DFT results

r2SCAN shifted to the HSE06 gap + spin-orbit coupling run on Ba2BiTaS6 (C2/m) finished: calculated excess of the optical onset over the energy gap = 0.18 eV, photon energy hν at the 10 per micron onset of direct absorption = 1.62 eV, direct-transition absorption coefficient α(589 nm) = 32 per μm, ideal PCE at 0.5 μm absorber thickness (direct transitions only) = 27.6 %
TASK run on CuAgB₂S₄ (I-4) finished: directionally averaged hole effective mass (harmonic mean) = 0.952 m₀